Simulation summary

Crystal & Space group & Theory & Remark & Result \\
\hline
HfAgGe & P6̄m2 & rev-vdW-DF2 & - & cell volume V 54.67 Å³; number of atoms in the cell 3; volume per atom 18.22 Å³ \\
Li2Pd & I4/mmm & r2SCAN & - & cell volume V (Z = 2) 84.24 Å³; volume per atom 14.04 Å³ \\
Ag₄PbSI₄ & P3m1 & r2SCAN & - & cell volume V 332.2 Å³; number of formula units Z 1; volume per atom 33.22 Å³ \\
BiGaRuO6 & P42nm & r2SCAN & - & cell volume V (18 atoms) 207.5 Å³ \\
FeNiGa₆ & Pmn2₁ & r2SCAN+rVV10 & - & cell volume V (Z = 2) 246.1 Å³; volume per atom 15.38 Å³ \\
WMo₂Si₆ & C222 & TPSS & - & cell volume V 240.0 Å³; number of atoms in the cell 18 \\
GaAlBSb₃ & C222₁ & PET-MAD-S 1.6 (machine-learned potential) & - & cell volume V 598.1 Å³; number of atoms in the cell 24 \\
Cu2BiBSe4 & Ama2 & PET-OMat-S (machine-learned potential) & - & cell volume V 721.7 Å³; number of atoms in the cell 32 \\
Zr₃STe₃Se₂ & P1 & BEEF-vdW & - & cell volume V (Z = 1) 271.9 Å³; volume per atom 30.21 Å³ \\
BaPb₂F₆ & I4/mmm & r2SCAN & - & cell volume V 325.8 Å³; number of atoms in the cell 18 \\
BaCaIrZn₆ & P3m1 & PBEsol & - & cell volume V 171.9 Å³; number of formula units Z 1 \\
CsNbF₆ & R3̄m & PBE & - & cell volume V (hexagonal axes, Z = 3) 497.8 Å³ \\
BaPtGaSn₂ & I4mm & r2SCAN & - & cell volume V 253.6 Å³; number of atoms in the cell 10 \\
Ba₃CaHf₂S₈ & P3̄m1 & r2SCAN & - & cell volume V 415.2 Å³; number of formula units Z 1 \\
WV4C5 & P-6m2 & MACE-MPA-0 (machine-learned potential) & - & cell volume V 96.11 Å³; number of atoms in the cell 10 \\
RbNaIn2Te4 & P4/mcc & r2SCAN+rVV10 & - & cell volume V (16 atoms) 531.4 Å³ \\
Cd₂ZnTe₃ & P3m1 & PBEsol & - & cell volume V (6 atoms) 192.5 Å³; volume per atom 32.08 Å³ \\
Ta₂CoAl₄ & Cm & r2SCAN & - & cell volume V 213.8 Å³; number of atoms in the cell 14 \\
AlScO₃ & P2₁/m & PET-OMat-S (machine-learned potential) & - & cell volume V (10 atoms) 110.7 Å³ \\
NiAgAl₂ & Fm3̄m & GAM & - & cell volume V (16 atoms) 229.3 Å³ \\
ScZr₂NbC₄ & P2/m & PET-OMAD-S (machine-learned potential) & - & cell volume V (8 atoms) 96.63 Å³ \\
Pd₄H₃ & R3̄m & PBEsol & - & cell volume V (hexagonal axes) 196.6 Å³; number of formula units Z 3 \\
ordered In₀.₅Ga₀.₅Bi & R3m & PET-OMAD-S (machine-learned potential) & - & cell volume V (hexagonal axes, 12 atoms) 417.4 Å³ \\
Hf₄SnSe₉Te & Cm & rVV10 & - & cell volume V (Z = 2) 805.2 Å³ \\
TaGeSi & Pmc2₁ & PET-OMAD-S (machine-learned potential) & - & cell volume V 189.8 Å³; number of formula units Z 4 \\
AlN & P42/mnm & r2SCAN & - & cell volume V 86.61 Å³; number of atoms in the cell 8; volume per atom 10.83 Å³ \\
RhFe & I4₁/amd & MACE-MPA-0 (machine-learned potential) & - & cell volume V (Z = 4) 106.5 Å³ \\
LaPd₈In₂ & P1̄ & PBEsol & doubtful: it relaxed to a cell whose proportions differ from the given one's by over 8% & cell volume V (Z = 1) 183.9 Å³; volume per atom 16.72 Å³ \\
GaAlP2 & R-3m & HSE06 & - & cell volume V (hexagonal axes, 24 atoms) 499.9 Å³ \\
Sc₃GeS₂ & Immm & HSE12+SOC & - & cell volume V 224.2 Å³; number of atoms in the cell 12 \\
Mg₂ZrTiS₆ & R3 & PBE & - & cell volume V (hexagonal axes) 611.1 Å³; number of formula units Z 3 \\
ordered In₀.₆Ga₀.₂Al₀.₂P₀.₄As₀.₆ & Cm & r2SCAN & - & cell volume V (20 atoms) 498.9 Å³; volume per atom 24.95 Å³ \\